We ran DD-RSH-CAM on a native O interstitial in CrVO4-type indium orthophosphate (remark: further charges may be stable) and found that its (2-/0) CTL above the VBM is 5.13 eV and its (2-/0) CTL below the CBM is 1.49 eV. When a vacancy of S next to a vacancy of W in 2H-WS2 (P63/mmc) is calculated with HSE06, the total spin moment for q = 0 is 0 μ_B. We ran r²SCAN+rVV10 with HSE06 band edges on a GeSe/phosphorene van der Waals heterostructure (remark: this method failed a lab check: barrier for holes) and found that its valence band discontinuity ΔE_v (positive if higher in phosphorene) is -0.347 eV. When Mg3MoO6 (R3) (at 300 K) is calculated with r2SCAN, the percentage ratio of third-order to harmonic forces under classical thermal sampling is 16, the four-phonon percentage of the total scattering rate of heat-carrying phonons is 5 and the percentage of lattice thermal conductivity from wave-like tunnelling is 7. When a neutral vacant Y site (next to 3 Ga, 12 Ni and 1 Y) in Y3Ni8Ga (Cm) (36-atom supercell, referenced to the pure elements) is calculated with r2SCAN, the E_form is 1.61 eV. We ran r²SCAN with HSE06 band edges on a native O interstitial in α-cristobalite germanium oxide and found that its 0–0 transition energy for hole capture starting from charge state -1 is 3.58 eV and its E_rel (h⁺ capture at q = -1) is 2.71 eV. We ran r2SCAN on BaRhAuP (P4/nmm) and found that its spectral position of the reflectivity minimum is 400 nm and its minimum reflectance of the dip is 32 %. We ran r2SCAN on EuPtGe (P213) and found that its average Bader volume per Eu atom is 21.1 Å^3, its average Bader volume per Pt atom is 28.5 Å^3 and its average Bader volume per Ge atom is 20.1 Å^3. When Ir4PdAuZn6 (I4/mmm) (under uniaxial strain of +1% in the [001] direction) is calculated with PBEsol, the DOS within ~0.4 eV of E_F is 0.496 states/eV per atom, the strain energy is 0.571 meV atom⁻¹ and the uniaxial stress (tension positive) is 1.203 GPa. We ran HSE06 on a vacant La site in LaMg3Bi3 (R-3) and found that its (1-/0) CTL above the VBM is 0.01 eV, its (1-/0) CTL below the CBM is 1.03 eV, its (2-/1-) CTL above the VBM is 0.05 eV, its (2-/1-) CTL below the CBM is 1.00 eV, its (3-/2-) CTL above the VBM is 0.11 eV and its (3-/2-) CTL below the CBM is 0.93 eV. We ran r2SCAN on VFeCo2 (P4/mmm) and found that its E_f is -0.04 eV atom⁻¹. When Sc3Zr (P21/m) is calculated with r2SCAN, the cell volume per atom is 24.5 Å³/atom. We ran HSE06 on LaScAs2Te2 (Pmn21) and found that its cell volume per atom is 25.2 Å³/atom. We ran r2SCAN on Zr4NbZn3 (P4/mmm) and found that its worst-axis resistivity scaling figure of merit ρ_0 × λ is 30.8 ×10⁻¹⁶ Ω m². We ran r2SCAN on CdIr2Se4 (Fd-3m) (temperature: 300) and found that its phonon thermal conductivity along the c axis at room temperature from r2SCAN Boltzmann transport calculations is 15.24 W/(m K). We ran r²SCAN+rVV10 on Sc2SbTe (R-3m) and found that its E_f is -1.25 eV atom⁻¹.